Computed values

## a-Hf21.6La10.4Si3Ba2.2O53.9N8.8
r2SCAN+rVV10 results
remark: a learned potential made the glass; this method failed its lab check; its conductivities tend to be low
Allen-Feldman thermal conductivity at 300 K: 0.696 W/(m·K)
thermal diffusivity coefficient at 300 K: 0.312 mm²/s